First-principles data

crystal	symmetry	case	method	remark	result
orthorhombic MgSn2O5	Cmcm, No. 63	V_O center, at (0, 0.05, 0.12), Wyckoff 8f	DD-RSH-CAM	further charges may be stable	ε(2+/1+) − Ev 3.84 eV; Ec − ε(2+/1+) 1.39 eV; ε(1+/0) − Ev 3.98 eV; Ec − ε(1+/0) 1.25 eV
orthorhombic BaZn2Si2O7	Cmcm, No. 63	Li_Zn center	HSE06	further charges may be stable	ε(0/1−) − Ev 0.70 eV; Ec − ε(0/1−) 4.57 eV